r2SCAN+D4 predicts that Si4ON4H2 in Cmc2_1 has a barrier to sliding of 7.25 meV/Å² and a barrier to sliding, at the harder gap if there are two of 7.25 meV/Å².
vdW-DF3-opt2 predicts that Sr2Sb in R-3m has a barrier to sliding of 2.60 meV/Å² and a barrier to sliding, at the harder gap if there are two of 2.60 meV/Å².
r2SCAN+D4 predicts that GaSbTe in Pbam has a barrier to sliding of 3.27 meV/Å² and a barrier to sliding, at the harder gap if there are two of 3.27 meV/Å².
r2SCAN+rVV10 predicts that Nb5Se8 in C2/m has a barrier to sliding of 2.17 meV/Å² and a barrier to sliding, at the harder gap if there are two of 2.17 meV/Å².
r2SCAN+rVV10 gives MnGe2Se4 in P-1 a barrier to sliding of 3.78 meV/Å² and a barrier to sliding, at the harder gap if there are two of 3.78 meV/Å².
r2SCAN+D4 gives PtTe in R-3m a barrier to sliding of 11.82 meV/Å² and a barrier to sliding, at the harder gap if there are two of 11.82 meV/Å².
r2SCAN+U+rVV10 predicts that SrCaCuO2I2 in I4mm has a barrier to sliding of 4.71 meV/Å² and a barrier to sliding, at the harder gap if there are two of 4.71 meV/Å².
r2SCAN+rVV10 predicts that MnTi3S8 in R-3m has a barrier to sliding of 2.60 meV/Å² and a barrier to sliding, at the harder gap if there are two of 2.60 meV/Å².
r2SCAN+rVV10 gives GeTaTe6 in C2/m a barrier to sliding of 5.62 meV/Å² and a barrier to sliding, at the harder gap if there are two of 5.62 meV/Å².
r2SCAN+rVV10 predicts that bismuth arsenide (BiAs) in R-3c has a barrier to sliding of 1.21 meV/Å² and a barrier to sliding, at the harder gap if there are two of 12.60 meV/Å².
r2SCAN+D4 predicts that Ge2Te3 in P-31m has a barrier to sliding of 1.74 meV/Å².
r2SCAN+U+rVV10 gives Cu3Mg(OH)6Cl2 in P-3m1 a barrier to sliding of 32.97 meV/Å² and a barrier to sliding, at the harder gap if there are two of 32.97 meV/Å².